When InGaAlTe₃ [Cm, no. 8] is calculated with PET-OMat-S+D3(BJ) (machine-learned potential), the unit cell volume (24 atoms) is 758.0 Å³ and the volume per atom is 31.58 Å³.